Simulation summary

Task: estimate the HSE06 hybrid DFT result for a substitutional indium impurity at the hafnium site (In_Hf) in ferroelectric orthorhombic HfO2 (remark: the host may rearrange around In_Hf(+1); shallow levels aren't counted).
Answer: highest stable charge 1 e

Task: estimate the HSE06 hybrid DFT result for Sc on Zr's site next to interstitial H in monoclinic ZrO2 (P21/c) (remark: shallow levels aren't counted).
Answer: highest stable charge 1 e and lowest stable charge -2 e